DFT results

* tetragonal lithium cobalt orthosilicate (Li2CoSiO4) (I-42m): harmonic phonons (r2SCAN+U, with PBE+U's Born charges) ω_upper/ω_lower of the lowest-lying phonon gap (r2SCAN+U, 1 if none) 1.27, r2SCAN+U ZPE 85.3 meV/atom, S_vib (298 K, r2SCAN+U) 112.8 J/(mol K), r2SCAN+U harmonic constant-volume heat capacity at 298 K 134.4 J/(mol K)
* monoclinic lithium cobalt oxide (LiCo2O4) (P2/m), element: Li: harmonic phonons (r2SCAN+U, with PBEsol+U's Born charges) ω_upper/ω_lower of the lowest-lying phonon gap (r2SCAN+U, 1 if none) 1, r2SCAN+U ZPE 80.4 meV/atom, S_vib (298 K, r2SCAN+U) 95.2 J/(mol K), r2SCAN+U harmonic constant-volume heat capacity at 298 K 121.1 J/(mol K), r2SCAN+U lithium phonon band center 294 1/cm, Li mean force constant ⟨F⟩ from r2SCAN+U 40 N/m
* orthorhombic lithium chromium fluoride (Li3CrF6) (Pna21): harmonic phonons (r2SCAN+U, with PBEsol+U's Born charges) ω_upper/ω_lower of the lowest-lying phonon gap (r2SCAN+U, 1 if none) 1, r2SCAN+U ZPE 60.8 meV/atom, S_vib (298 K, r2SCAN+U) 194 J/(mol K), r2SCAN+U harmonic constant-volume heat capacity at 298 K 200 J/(mol K)
* Li3V2(PO4)3 (R-3): harmonic phonons (r2SCAN+U, with PBEsol+U's Born charges) ω_upper/ω_lower of the lowest-lying phonon gap (r2SCAN+U, 1 if none) 1.06, r2SCAN+U ZPE 90.9 meV/atom, S_vib (298 K, r2SCAN+U) 296 J/(mol K), r2SCAN+U harmonic constant-volume heat capacity at 298 K 326 J/(mol K)
* CaCoO2 (Fd-3m): harmonic phonons (r2SCAN+U, with PBE+U's Born charges) ω_upper/ω_lower of the lowest-lying phonon gap (r2SCAN+U, 1 if none) 1, r2SCAN+U ZPE 55.6 meV/atom, S_vib (298 K, r2SCAN+U) 82.0 J/(mol K), r2SCAN+U harmonic constant-volume heat capacity at 298 K 82.8 J/(mol K)
* tetragonal lithium chromite (LiCrO2) (P4/mmm): harmonic phonons (r2SCAN+U, with PBE+U's Born charges) ω_upper/ω_lower of the lowest-lying phonon gap (r2SCAN+U, 1 if none) 1, r2SCAN+U ZPE 77.6 meV/atom, S_vib (298 K, r2SCAN+U) 52.8 J/(mol K), r2SCAN+U harmonic constant-volume heat capacity at 298 K 71.2 J/(mol K)